DFT results

hybrid DFT (HSE06) gives KFr₃Br₄ (space group Cmmm, No. 65) (+1.5% strain applied along the [010] axis) a maximum first-shell bond length around potassium of 3.555 Å and an avg. transverse strain εT of -0.202 %.